Calculated properties

Sr2AgInAsPH2 (Pmna) by r2SCAN meta-GGA → volume of the unit cell 643.2 Å³, number of formula units Z 4
Ag by DFT (PBEsol) → unit cell volume (4 atoms) 67.51 Å³
NaKSbH (P3m1) by HSE06 hybrid DFT → cell volume V 117.5 Å³, number of atoms in the cell 4
CaCN2 (R-3m) by r2SCAN+rVV10 → volume of the conventional unit cell (hexagonal axes, Z = 3) 171.6 Å³
MgAs2 (I4122) by PET-OMat-S+D3(BJ) (machine-learned potential) → conventional cell volume 280.1 Å³, number of atoms in the cell 12
C10H6Br2N2O4 (P-1) by HSE06+D3 → unit-cell volume (Z = 1) 305.7 Å³, volume per atom 12.74 Å³
mu-Co7Mo6 by DFT (PBEsol) → unit-cell volume (hexagonal axes, 39 atoms) 479.0 Å³
PbFrF3 (R3c) by B3LYP+SOC → unit cell volume (hexagonal axes, Z = 6) 727.2 Å³
Ca3IrO5 (C2/c) by r2SCAN meta-GGA → conventional cell volume (Z = 4) 484.9 Å³
PbS2 (P63mc) by optB86b-vdW → volume of the unit cell 142.2 Å³, number of formula units Z 2
Mo3B4 (Immm) by DFT (PBEsol) → cell volume 132.8 Å³, number of atoms in the cell 14
AuPd3Sr6 (P21/m) by r2SCAN meta-GGA → volume of the conventional unit cell (20 atoms) 681.0 Å³, volume per atom 34.05 Å³
Zr2SnO5 (P21/c) by HSE06 hybrid DFT → cell volume (32 atoms) 425.3 Å³
RuBiO3 (R3c) by PET-OMat-S (machine-learned potential) → unit cell volume (hexagonal axes) 370.5 Å³, number of atoms in the cell 30
TaMnFeSn (F-43m) by HISS → unit cell volume (Z = 4) 221.2 Å³
Zr2AuAg3K4S8 (C2) by DFT (PBEsol) → unit cell volume 910.0 Å³, number of atoms in the cell 36, volume per atom 25.28 Å³